Calculated properties

r2SCAN with HSE06 band edges gives a Ho-on-Mg substitution in dimagnesium silicate (Cmc21) (4a position with (x, y, z) = (0, 0.11, 0)) an emission width at 300 K (hole capture at charge -1) of 0.87 eV.